chlorine interstitial at the NiGe(010)/Ge(001) interface, 1.55 × 10¹⁴ atoms per square centimeter by r2SCAN meta-GGA (remark: another sort of site lies lower; a nearly equal site gives another shift; a lone dopant may differ; an idealized interface; this method failed its lab check) -> partition energy in NiGe relative to Ge 1.15 eV
IrCd2 [Fm-3m], fixed IrIn2 cell by vdW-DF-C09 -> lowest zone-centre optic mode frequency (negative when imaginary) 142.1 cm^-1
SrCaY2Au4Zn4 [C2/m], (001) biaxial strain, ε = +1.2% by HISS -> cell volume per atom 23.0 Å^3/atom
WSeS [P-6m2], selenium on the tungsten site (Se_{W}), Wyckoff position 1d (1/3, 2/3, 0.5), most favorable growth conditions for the defect by r2SCAN+rVV10 with HSE06 band edges -> formation energy (EF = Eg/2) 3.60 eV
MnFe3Si8 [P4/mmm], (104) surface plane, outermost layer 4 Si, subsurface MnFe3 by r2SCAN meta-GGA -> direction-averaged surface stress (tensile positive) 0.1 N/m
ScI2Br [Immm] by HSE06 hybrid DFT -> calculated smallest direct band-gap energy Eg,dir 2.69 eV, calculated band gap including spin-orbit coupling 2.42 eV, calculated smallest same-k valence-to-conduction gap with SOC 2.61 eV
Cs2AgBi [Cmcm] by r2SCAN+rVV10 -> bismuth electric field gradient (Vzz) -26.0 ×10²¹ V/m², Bi quadrupolar asymmetry parameter ηQ 0.79, size of the Bi NMR quadrupolar coupling CQ 266 MHz, maximum bismuth nuclear quadrupole resonance (NQR) frequency 41.9 MHz
Nb13In2 [P-1] by r2SCAN meta-GGA -> resistivity × MFP, worst axis 20.9 ×10⁻¹⁶ Ω m²
beta-CuSCN [P63mc] by r2SCAN meta-GGA -> maximum longitudinal piezoelectric stress coefficient 0.06 C/m2, highest longitudinal piezoelectric charge constant d 1.0 pC/N, largest shear piezoelectric modulus d 2.9 pC/N, absolute hydrostatic piezoelectric constant dh 0.9 pC/N, maximum longitudinal piezoelectric voltage coefficient g33* 20.6 mV m/N, maximum thickness-mode electromechanical coupling coefficient k_t² 0.0 %
La2Mo2O9 [P1] by r2SCAN meta-GGA -> density ρ 5.49 g cm⁻³, E_hull (compound itself excluded from the hull) 18 meV per atom, cohesive energy of the solid 6.31 eV per atom
rutile SnO2, tantalum dopant on a tin site paired with a tin vacancy (Ta_{Sn}–V_{Sn}) by HSE06 hybrid DFT (remark: Ta_Sn–v_Sn(+1) can rearrange into a lower defect; the host may rearrange around Ta_Sn–v_Sn(+1); Ta_Sn–v_Sn can rearrange into a lower defect; v_Sn(0) can rearrange into a lower defect; the host may rearrange around v_Sn(0); v_Sn can rearrange into a lower defect) -> Eb (energy cost of separating the pair) for (Ta_{Sn}-V_{Sn})¹⁺ formed from Ta_{Sn}¹⁺ + V_{Sn}⁰ 1.49 eV
KCl (100)/CsO (010) heterointerface by r2SCAN+rVV10 with HSE06 band edges -> valence band step from CsO to KCl -3.58 eV, conduction band step from CsO to KCl -0.210 eV
BaPtV2O8 [C2/m] by r2SCAN meta-GGA -> 5p-projected electron count per Ba site in the occupied bands 5.9, DOS-weighted average of E − E_VBM over occupied Ba 5p states -10.95 eV, 5d-projected electron count per Pt site in the occupied bands 7.4, DOS-weighted average of E − E_VBM over occupied Pt 5d states -3.78 eV, 3d-projected electron count per V site in the occupied bands 3.0, DOS-weighted average of E − E_VBM over occupied V 3d states -3.66 eV
CrMn4Al3 [P4/mmm] by r2SCAN meta-GGA -> nearest-neighbour bond length d(Cr–Mn) 2.59 Å, nearest-neighbour bond length d(Mn–Al) 2.64 Å
Y3InB [Pm-3m] by r2SCAN meta-GGA -> cell volume per atom 25.7 Å^3/atom
Sc8PtAg2 [C2/m] by r2SCAN meta-GGA -> elastic modulus c11 122 GPa, elastic modulus c12 45.3 GPa, elastic modulus c13 57.9 GPa, elastic modulus c22 130 GPa, elastic modulus c23 53.7 GPa, elastic modulus c33 131 GPa
Na2MoO2F4 [P21/c] by r2SCAN meta-GGA -> molybdenum electric field gradient (Vzz) 11.8 ×10²¹ V/m², Mo quadrupolar asymmetry parameter ηQ 0.82, size of the Mo NMR quadrupolar coupling CQ 6.26 MHz, maximum molybdenum nuclear quadrupole resonance (NQR) frequency 1.70 MHz
Zr2CoNi [P21/m] by r2SCAN meta-GGA -> density ρ 7.62 g cm⁻³
FeF3 [Fd-3m] by r2SCAN+U -> elastic modulus c11 99.1 GPa, elastic modulus c12 38.8 GPa, elastic modulus c44 45.2 GPa
Na2AuSb [Cmcm], Eu on Na's site, in the growth that favours it most by r2SCAN+rVV10 with HSE06 band edges (remark: further charges may be stable) -> E_form at the VBM (q = +2) 0.17 eV, E_form at the VBM (q = +1) -0.04 eV
BaSrZrO4 [I4mm] by r2SCAN meta-GGA -> E(VB) − E(VB−1) 0.10 eV
RbAg2Pb2F7 [Immm] by r2SCAN meta-GGA -> E_f -2.11 eV per atom
crystalline Nb3Pt/amorphous ZrO2 gate stack, with 7 O/nm² at the interface by r2SCAN with HSE06 band edges (remark: a learned potential made the glass; doubtful) -> Schottky barrier to the valence band 3.706 eV
CaMnIrP2 [I-4m2] by r2SCAN meta-GGA -> PDOS(EF) of calcium 3d orbitals per eV per atom of Ca 0.14, PDOS(EF) of manganese 3d orbitals per eV per atom of Mn 0.39, PDOS(EF) of iridium 5d orbitals per eV per atom of Ir 0.47, PDOS(EF) of phosphorus 3p orbitals per eV per atom of P 0.16